{"formula": "monoclinic Sn3Ge", "sg": "C2/m, No. 12", "xc": "GGA-PBEsol", "unit cell volume [Å³]": 506.8, "number of formula units Z": 4}
{"formula": "LuUO4", "sg": "P4/mmm", "xc": "r²SCAN", "unit cell volume (6 atoms) [Å³]": 73.92}
{"formula": "YRhAg2", "sg": "I4/mmm", "xc": "r²SCAN", "unit cell volume (8 atoms) [Å³]": 146.2, "volume per atom [Å³]": 18.27}
{"formula": "hexagonal HfNi2Ge", "sg": "P63/mmc, No. 194", "xc": "r²SCAN", "unit cell volume (Z = 2) [Å³]": 112.0, "volume per atom [Å³]": 14.00}
{"formula": "tetragonal Co2MgP2", "sg": "I4/mmm, No. 139", "xc": "r²SCAN", "unit cell volume [Å³]": 126.9, "number of atoms in the cell": 10}
{"formula": "cubic Ba3GeO5", "sg": "P-43m, No. 215", "xc": "MS2", "unit cell volume [Å³]": 174.1, "number of formula units Z": 1, "volume per atom [Å³]": 19.35}
{"formula": "hexagonal NaK5Se3", "sg": "P-62m, No. 189", "xc": "GGA-PBE", "unit cell volume (9 atoms) [Å³]": 339.4}
{"formula": "tetragonal CdNi2O4", "sg": "I41/a, No. 88", "xc": "PET-OMat-S (machine-learned potential)", "unit cell volume [Å³]": 320.5, "number of formula units Z": 4}